First-principles data

## tetragonal LaRh<sub>4</sub>Sc<sub>5</sub> [P4/mmm, no. 123]
r2SCAN results
unit cell volume: 191.9 Å³
number of atoms in the cell: 10
volume per atom: 19.19 Å³

## hexagonal GeRuV [P-6m2, no. 187]
HSE06 results
unit cell volume: 41.17 Å³
number of atoms in the cell: 3

## cubic LaMnMoO<sub>6</sub>Tl [F-43m, no. 216]
PBE results
unit cell volume: 511.0 Å³
number of atoms in the cell: 40

## orthorhombic Mo<sub>2</sub>NbTa<sub>3</sub>W<sub>6</sub> [Immm, no. 71]
HSEsol results
unit cell volume: 384.2 Å³
number of atoms in the cell: 24

## orthorhombic GeO<sub>6</sub>Si<sub>2</sub> [C222, no. 21]
PBEsol results
unit cell volume: 267.6 Å³
number of formula units Z: 2
volume per atom: 14.86 Å³

## Sb8Te3 [R-3m]
r2SCAN+D4 results
unit cell volume (hexagonal axes, Z = 3): 1049 Å³
volume per atom: 31.79 Å³

## hexagonal La<sub>2</sub>PdSb<sub>2</sub> [P6<sub>3</sub>mc, no. 186]
r2SCAN+rVV10 results
unit cell volume (Z = 2): 290.4 Å³

## C15 Fe<sub>2</sub>Lu
rev-vdW-DF2 results
unit cell volume: 352.6 Å³
number of atoms in the cell: 24

## hexagonal AlTi<sub>3</sub> [P6<sub>3</sub>/mmc, no. 194]
HSE06 results
unit cell volume: 131.5 Å³
number of formula units Z: 2

## rhombohedral FeMgNiO<sub>6</sub>Ru [R3, no. 146]
r2SCAN results
unit cell volume (hexagonal axes): 304.2 Å³
number of atoms in the cell: 30

## PtCuIn4 [P4/mmm]
r2SCAN results
unit cell volume (6 atoms): 128.3 Å³

## monoclinic Hg<sub>2</sub>Mg<sub>2</sub>S<sub>3</sub>Se [Pm, no. 6]
PBEsol results
unit cell volume: 198.3 Å³
number of formula units Z: 1

## Ga2Al3P4As [Imm2]
LDA results
unit cell volume: 407.9 Å³
number of formula units Z: 2

## monoclinic FMgO<sub>4</sub>PSr [C2/c, no. 15]
PBEsol0 results
unit cell volume: 381.7 Å³
number of formula units Z: 4
volume per atom: 11.93 Å³

## Pt3Au6ZnHg2 [Cmm2]
PBEsol results
unit cell volume: 401.1 Å³
number of atoms in the cell: 24

## tetragonal CoGeIrTi [I-4m2, no. 119]
SG4 results
unit cell volume (Z = 2): 105.0 Å³
volume per atom: 13.13 Å³

## Ca2PbSnF8 [P4mm]
LDA results
unit cell volume (12 atoms): 170.0 Å³

## La2ScSn2 [Immm]
SevenNet-l3i5 (machine-learned potential) results
unit cell volume: 312.2 Å³
number of formula units Z: 2

## TiNb15Co16Ge12Si4 [R3m]
r2SCAN results
unit cell volume (hexagonal axes, 144 atoms): 2163 Å³
volume per atom: 15.02 Å³

## HfTaMn4 [P-6m2]
r2SCAN results
unit cell volume (Z = 2): 180.0 Å³

## cubic Cu<sub>2</sub>S [Fm-3m, no. 225]
SevenNet-l3i5 (machine-learned potential) results
unit cell volume: 171.2 Å³
number of atoms in the cell: 12

## defect chalcopyrite In<sub>2</sub>Se<sub>4</sub>Zn
PET-MAD-S 1.6+D3(BJ) (machine-learned potential) results
unit cell volume (14 atoms): 374.4 Å³

## rhombohedral Bi<sub>2</sub>Sc<sub>3</sub> [R-3m, no. 166]
LDA results
unit cell volume (hexagonal axes): 758.9 Å³
number of atoms in the cell: 30

## cubic Ca<sub>3</sub>Zn [Pm-3m, no. 221]
HISS results
unit cell volume: 137.5 Å³
number of atoms in the cell: 4